Task: estimate the r2SCAN result for YNiRuP2 (yttrium nickel ruthenium phosphide) [#119].
Answer: mean Bader charge on yttrium atoms 1.72 e, mean Bader charge on nickel atoms 0.05 e, mean Bader charge on ruthenium atoms -0.34 e and mean Bader charge on phosphorus atoms -0.72 e

Task: estimate the r²SCAN with HSE06 band edges result for an O interstitial in Pr2(HPO3)3·H2O [#14] (reservoirs: phases into which the host would decompose).
Answer: formation energy (charge +2, Fermi level at VBM) 3.63 eV, formation energy (charge +1, Fermi level at VBM) 3.63 eV, formation energy (charge 0, Fermi level at VBM) 4.74 eV, formation energy (charge -1, Fermi level at VBM) 7.80 eV and formation energy (charge -2, Fermi level at VBM) 11.86 eV

Q: What does r²SCAN shifted to the HSE06 gap give for Li4RhNbO6 (lithium rhodium niobium oxide) [#5]?
A: The lowest photon energy with direct absorption coefficient α_dir ≥ 1 μm⁻¹ is 4.04 eV, the computed optical absorption onset relative to E_g is 0.18 eV, the lowest photon energy with direct absorption coefficient α_dir ≥ 10 μm⁻¹ is 4.10 eV, the α at 589 nm (direct transitions only) is 0.00 per μm and the ideal solar cell efficiency for a 0.5 μm thick absorber with direct absorption only is 0.0 %.

Task: estimate the r²SCAN+rVV10 with HSE06 band edges result for Pm-3m ScPt(110) on Fm-3m CeO2(111) (remark: this method failed a lab check: a barrier's change between two metals on one substrate).
Answer: n-type Schottky barrier 0.742 eV and p-type Schottky barrier 2.74 eV

Q: What does r2SCAN give for a neutral S-site vacancy in RaAg2SnS4 (radium silver tin sulfide) [#23] (32-atom cell, chemical potentials of the pure elements)?
A: The E_f is 1.77 eV.

Q: What does DD-RSH-CAM give for substitutional Te on the Sb site in schafarzikite-type zinc antimonite (remark: further charges may be stable)?
A: The (+/-) defect level above the top of the valence band is 3.39 eV, the (+/-) defect level below the bottom of the conduction band is 0.96 eV, the (-/3-) defect level above the top of the valence band is 3.85 eV and the (-/3-) defect level below the bottom of the conduction band is 0.50 eV.

Task: estimate the r2SCAN result for SrRuIrO6 [P312].
Answer: m_e* (DOS) 5.0 m_e, effective density of states for electrons at T = 300 K 2.8e+20 cm⁻³, separation between the lowest conduction band and the next one of the same spin 0.00 eV, hole effective mass m_h* 21 m_e, density of states effective mass of holes 21 m_e and hole effective density of states (Nv) at 300 K 2.4e+21 cm⁻³

Q: What does r²SCAN with HSE06 band edges give for H in an interstitial position in Ba4Sb6O19 [#197] (in the growth regime where the defect forms most readily)?
A: The E_form (E_F at midgap) is -0.94 eV.

Task: estimate the r²SCAN+rVV10 result for a F-43m AlAs (110)/I-42d ZnSnP2 (110) junction, coincidence cell 4 (remark: this method missed its lab check).
Answer: VBM of the film relative to the substrate -0.24 eV and CBM of the film relative to the substrate 0.14 eV

Task: estimate the r²SCAN+rVV10 result for Cs3La2Br9 (cesium lanthanum bromide) [#167].
Answer: electric field gradient V_zz at Cs -3.30 ×10²¹ V/m², EFG asymmetry parameter η at the Cs site 0.32, magnitude of e²qQ/h at the Cs site 0.273 MHz, position of the highest-frequency peak in the cesium NQR spectrum 0.058 MHz, electric field gradient V_zz at La 5.99 ×10²¹ V/m² and EFG asymmetry parameter η at the La site 0.00

Q: What does r²SCAN+rVV10 give for the (114) surface of CuIn3P2Te2 [P-4m2] (ending in CuIn3P2Te2 over CuIn3P2Te2)?
A: The computed band gap energy at the crystal face is 0.31 eV.

Q: What does HSE06 give for Cs3NaHg2F9 (cesium sodium mercury fluoride) [#164]?
A: The computed energy gap for one spin direction is 4.53 eV.